formula & space group & system & expt. & theory & remark & result \\
\hline
Fe2CoRh & P4/mmm & - & - & DFT (r2SCAN) & - & colour CIELAB (L*) 77; colour CIELAB (a*) -1; colour CIELAB (b*) -3; colour CIELAB (C*) 3 \\
Rb3LaCl6 & R-3 & - & - & r2SCAN+rVV10 & - & energy above hull 68 meV/atom; cohesive energy 3.95 eV/atom; density 2.74 g/cm³ \\
Ca$_{3}$BiP & R-3c & - & - & r2SCAN+rVV10 shifted to the HSE06 gap & - & refractive index at 589 nm (across c) 4.08; refractive index at 589 nm (along c) 3.83 \\
V$_{6}$RuRh & Cmmm & - & - & DFT (r2SCAN) & - & resistivity times mean free path along worst axis 10.5 ×10⁻¹⁶ Ω m² \\
Ba5Sb4 & Cmce & Ge on Sb's site, site 8f at 0 0.11 0.61, in the growth that favours it most & - & r2SCAN+rVV10 with HSE06 band edges & further charges may be stable & formation energy with Fermi level at valence band top (charge 0) 0.55 eV; formation energy with Fermi level at valence band top (charge -1) 0.67 eV \\
Sc$_{7}$PBr$_{12}$ & R-3 & - & - & hybrid DFT (HSE06) & - & calculated least direct gap 0.30 eV; calculated band gap with spin-orbit coupling 0.30 eV; calculated least direct gap with spin-orbit coupling 0.30 eV \\
LaCoAl$_{4}$ & Pmma & - & - & DFT (r2SCAN) & - & compliances at 0 K (S11) 7.41 1/TPa; compliances at 0 K (S22) 6.61 1/TPa; compliances at 0 K (S33) 8.46 1/TPa; compliances at 0 K (S12) -2.01 1/TPa; compliances at 0 K (S13) -1.46 1/TPa; compliances at 0 K (S23) -1.98 1/TPa \\
Ce(111) on Pb-ended PbTiO3(100) (tetragonal perovskite structure) & - & - & - & r2SCAN+rVV10 with HSE06 band edges & - & electron barrier 0.70 eV \\
Ca$_{4}$Ag$_{3}$Sn & R-3m & (10-11) surface, Ag termination above Ca, Ag, Ca and Sn and, on the other side, Ca termination above Ag, Ca and Sn & - & DFT (r2SCAN) & - & mean surface energy 0.79 J/m²; mean tensile surface stress averaged over directions 0.3 N/m \\
Ag$_{2}$Sc$_{2}$TiS$_{6}$ & P-31m & - & - & HSE06 with spin–orbit coupling & - & undoped Seebeck coefficient with scattering by density of states (600 K) 826 μV/K; undoped Seebeck coefficient with scattering by density of states (900 K) 543 μV/K \\
GdFe3Al2 & P6/mmm & - & - & DFT (r2SCAN) & - & volume 16 Å³ per atom \\
InGeS$_{3}$ & P-31m & at 300 K & - & r2SCAN+rVV10 & - & frequency below which heat is carried in 100 nm grains (50%) 53 cm-1; frequency below which heat is carried in 100 nm grains (90%) 110 cm-1 \\
barium triselenide & P-42$_{1}$m & at 300 K & - & r2SCAN+rVV10 & - & frequency below which heat is carried in 100 nm grains (50%) 43 cm-1; frequency below which heat is carried in 100 nm grains (90%) 87 cm-1 \\
baddeleyite-type hafnium dioxide & - & complex of substitutional S on the O site and substitutional Sn on the Hf site & - & PBE0 & the host may rearrange around S_O–Sn_Hf(+6); S_O–Sn_Hf(+6) may not be converged; a level of S_O–Sn_Hf may be missing & transition level above valence band (+6/+4) 1.30 eV \\
monolayer BiOI on Hf(0001) & - & - & - & r2SCAN+rVV10 with HSE06 band edges & this method failed a lab check: a barrier's change between two contacts, against spectra & hole barrier 2.738 eV \\
InSn$_{2}$ON$_{3}$ & R-3m & - & - & DFT (r2SCAN) & - & volume 13 Å³ per atom \\
ordered Ca$_{3}$Sb$_{0.5}$As$_{1.5}$ & Cmc2$_{1}$ & - & - & r2SCAN+rVV10 & - & hole mass (along b) 0.82 m_e; hole mass (along a) 1.3 m_e; hole mass (along c) 1.9 m_e \\
Pt2IrO6 & C2/m & at 600 K & - & r2SCAN+rVV10 & - & lattice thermal conductivity within one 100 nm grain (a) 23 W/(m K); lattice thermal conductivity within one 100 nm grain (b) 40 W/(m K); lattice thermal conductivity within one 100 nm grain (c) 18 W/(m K) \\
Cs16Ag8LuSc7Br48 & Fm-3m & - & - & HSEsol & - & calculated band gap 4.1 eV \\
3C-SiC & F-43m & +0.75% shear strain between [110] and [001] & - & r2SCAN+D4 & - & energy relative to the unstrained cell 0.476 meV/atom; shear stress 1.979 GPa \\
TaV2Ga & P4/mmm & - & - & DFT (r2SCAN) & - & mean Bader basin volume (Ta) 18.4 Å³; mean Bader basin volume (V) 12.5 Å³; mean Bader basin volume (Ga) 17.5 Å³ \\
Ba$_{2}$DySbO$_{6}$ & Fm-3m & - & density = 7.259 g/cm³ (cubic) & DFT (r2SCAN) & 4f levels left out & energy above hull 0.0 meV/atom; density 7.25 g/cm³; formation energy with spin-orbit coupling -2.956 eV/atom \\
aluminium oxide & Pm & - & - & r2SCAN shifted to the HSE06 gap & - & onset of direct absorption at 1 per μm 6.74 eV; calculated onset above band gap 0.47 eV; onset of direct absorption at 10 per μm 7.65 eV; direct absorption at 589 nm 0.00 per μm; efficiency of an ideal solar cell 0.5 μm thick by direct absorption 0.0 % \\
CaMg$_{14}$MnO$_{16}$ & Pmmm & - & - & r2SCAN+U shifted to the HSE06 gap & - & onset of direct absorption at 1 per μm 5.16 eV; calculated onset above band gap 1.57 eV; onset of direct absorption at 10 per μm 6.35 eV; direct absorption at 589 nm 0.00 per μm; efficiency of an ideal solar cell 0.5 μm thick by direct absorption 0.0 % \\
La$_{4}$CoBi$_{2}$ & P2$_{1}$/m & - & - & DFT (r2SCAN) & - & formation energy -0.7 eV per atom \\
V$_{2}$CoGa & P4/mmm & substitutional Al on the Co site, 1 in 8 & - & PBEsol+DMFT & - & largest lasting moment of a d shell in the paramagnet 0.651 μB; largest instantaneous moment of a d shell 1.903 μB \\
Ag$_{3}$TaTe$_{4}$ & P-43m & - & - & r2SCAN+rVV10 & - & bulk over shear modulus 2.13; longitudinal sound speed 2.36 km/s; transverse sound speed 1.27 km/s; mean sound speed 1.41 km/s; Debye temperature 133 K; minimum lattice thermal conductivity 0.27 W/(m K) \\
MnBiO$_{3}$ & Pm-3m & - & - & DFT-PBEsol & - & volume 11 Å³ per atom \\
TlNbO$_{2}$F$_{2}$ & P31m & - & - & r2SCAN+rVV10 & - & density 6.26 g/cm³; energy above competing phases 6 meV/atom; cohesive energy 5.50 eV/atom \\
MgMn$_{2}$Rh$_{3}$ & P4/mmm & - & - & DFT (r2SCAN) & - & calculated band gap 0.0 eV \\
Ni$_{2}$CuAl & P4/mmm & - & - & DFT (r2SCAN) & - & plasma energy 4.1 eV; root mean square Fermi speed 0.58 ×10⁶ m/s; coupling weighted logarithmic mean phonon energy 20 meV; coupling weighted root mean square phonon energy 24 meV; lambda times mean square phonon energy 64 meV²; phonon energy below which half of lambda lies 20 meV \\
wurtzite gallium(III) nitride & P6$_{3}$mc & complex of substitutional P on the N site and H at an interstitial site & - & DFT (r2SCAN) & - & transition level above valence band (+1/-1) 2.07 eV \\